Simulation summary

2H-tungsten ditelluride, two-dimensional (2D) nanosheet, 1 monolayer by rev-vdW-DF2 => cleavage energy 0.4 J/m2
LuCrSe₃ (#62) by r2SCAN+rVV10 => largest atomic moment 2.88 μB, magnetisation 0.33 T, lead of parallel spins over the best other order 6 meV per magnetic atom
rubidium tungstate (#63) by r2SCAN => density 4.54 g/cm³, energy above competing phases 18 meV/atom, cohesive energy 5.32 eV/atom
Ba₈Hf₇TiO₂₄ (#38) by r2SCAN (remark: without LO-TO splitting) => top optical phonon 733 cm-1